| formula | space group | case | method | remark | surface energy [J/m2] |
|---|---|---|---|---|---|
| Sr2La2Sc2GeSiO12(10-11) surface | No. 146 | - | r2SCAN meta-GGA | - | 1.26 |
| MgAu4CuAl2 | R-3m | (10-10) surface, 5.1 Å film | HSE06 hybrid DFT | doubtful: it includes the strain energy of another functional's geometry | 0.82 |
| FeCrO3(11-23) surface | No. 161 | - | r2SCAN+U | may be polar | 1.85 |
| AgAuF4(001) surface | No. 140 | top layer half a plane of Au, then 2 F | r2SCAN meta-GGA | - | 0.35 |
| SrAg2SiS4 | I222 | (010) surface | r2SCAN+rVV10 | - | 0.50 |
| Hf2ZnN(130) surface | No. 63 | - | r2SCAN meta-GGA | - | 1.97 |
| ordered Ga0.5Al0.5P(210) surface | No. 115 | - | r2SCAN+rVV10 | - | 1.37 |
| YSc2Zr2N5 | C2/m | (101) surface | r2SCAN meta-GGA | - | 1.43 |